Simulation summary

r2SCAN gives monoclinic NbVWMo₂ [P2₁/m] a shear modulus G of 91.0 GPa, a tensile modulus of 243 GPa, a ν of 0.34, a calculated density of 11 g/cm3, a bulk modulus (K) of 246 GPa and a universal anisotropic index of 0.44.
r2SCAN shifted to the HSE06 gap predicts that monoclinic Li₃Ce₂ScSe₆ [C2/m] has a static index of refraction (electronic only) of 2.27, a high-frequency dielectric constant of 5.14, a refractive index at 589 nm of 2.35, a double refraction at long wavelengths of 0.101, a 589 nm birefringence of 0.119 and an optical absorption edge at 1 μm⁻¹ (direct transitions only) of 3.00 eV.